r2SCAN+rVV10 shifted to the HSE06 gap predicts that C₁₃H₉N₄S₃ in P1̄ has a refractive index at 589 nm (at 12° from c) of 1.10, a refractive index at 589 nm (at 4° from a) of 1.54 and a refractive index at 589 nm (at 22° from b) of 2.38.